We ran r2SCAN+rVV10 on Ba3Au4Sb4 (C2/m) and found that its reflectance at 450 nm is 44 %, its reflectance at 550 nm is 47 %, its reflectance at 633 nm is 48 % and its reflectance at 650 nm is 48 %. When AgZn2Al2 (R-3m) is calculated with r²SCAN, the reflectance at 450 nm is 83 %, the reflectance at 550 nm is 83 %, the reflectance at 633 nm is 85 % and the reflectance at 650 nm is 85 %.